DFT results

monoclinic YSc3Al2N6 (C2, monoclinic); GGA-PBE; unit cell volume 267.9 Å³; number of formula units Z 2
trigonal Sn2SiGe3 (P3m1, trigonal); HSE06; volume of the conventional unit cell 157.5 Å³; number of formula units Z 1